ZrVWSi₆ in Fmm2 by r²SCAN -> crystallographic density D_x 6.433 g/cm3, average nearest-neighbor distance ⟨d_NN⟩ 2.577 Å, lattice parameter a 4.605 Å, cell length b 8.077 Å, c 13.73 Å, average nearest-neighbor distance at the 10-coordinate Zr site 2.694 Å